Calculated properties

Crystal  Symmetry  Functional  Result
monoclinic K2SiO3  P2_1/c  r²SCAN+rVV10  unit cell volume (72 atoms) 1178 Å³
orthorhombic BiK2Cs  Immm  HSE06  cell volume 345.2 Å³; number of atoms in the cell 8; volume per atom 43.15 Å³
hexagonal CoTi3Hf3Te2  P-62m  r²SCAN  volume of the conventional unit cell 171.0 Å³; number of atoms in the cell 9
BrF2  P1  r²SCAN+rVV10  unit cell volume 114.7 Å³; number of atoms in the cell 6